Calculated properties

crystal	space group	system	method	remark	result
α-Al2O3	R-3c	C on Al's site next to N on O's site	HSE06	the host may rearrange around C_Al(-2)	binding energy (positive if they attract) (C_Al(-2) + N_O(-1) → C_Al–N_O(-3)) 0.92 eV
monoclinic HfO2	-	sulfur–oxygen defect pair (S_{O}–O_{i})	PBE0	S_O–O_i(+2) has rearranged away from the named sites	binding energy (positive if they attract) (S_O(+2) + O_i(0) → S_O–O_i(+2)) 3.77 eV
monoclinic ZrO2	P21/c	C on O's site next to Ta on Zr's site	PBE0	-	binding energy (positive if they attract) (C_O(-2) + Ta_Zr(+1) → C_O–Ta_Zr(-1)) 1.05 eV
beta-Ga2O3	-	hafnium–tin defect pair (Hf_{Ga}–Sn_{Ga})	HSE06	-	binding energy (positive if they attract) (Hf_Ga(+1) + Sn_Ga(+1) → Hf_Ga–Sn_Ga(+2)) -0.43 eV
HfZrO4	Pc, #7	gallium–tantalum defect pair (Ga_{Hf}–Ta_{Hf}), long-range-ordered alloy	HSE06	some electrons of Ga_Hf–Ta_Hf(-5) may be the host's own; Ga_Hf–Ta_Hf(-5) may not be converged; the host may rearrange around Ga_Hf–Ta_Hf(-5); some electrons of Ga_Hf(-3) may be the host's own; the host may rearrange around Ga_Hf(-3); some electrons of Ta_Hf(-4) may be the host's own	binding energy (positive if they attract) (Fermi level at the conduction band's bottom) -0.83 eV
4H-SiC	P63mc	Cl on C's site next to Ti on Si's site	r2SCAN	-	binding energy (positive if they attract) (Cl_C(+3) + Ti_Si(0) → Cl_C–Ti_Si(+3)) 1.18 eV; binding energy (positive if they attract) (Cl_C(+2) + Ti_Si(0) → Cl_C–Ti_Si(+2)) 1.20 eV; binding energy (positive if they attract) (Cl_C(+1) + Ti_Si(0) → Cl_C–Ti_Si(+1)) 1.21 eV; binding energy (positive if they attract) (Cl_C(0) + Ti_Si(0) → Cl_C–Ti_Si(0)) 1.01 eV; binding energy (positive if they attract) (Cl_C(-1) + Ti_Si(0) → Cl_C–Ti_Si(-1)) 0.86 eV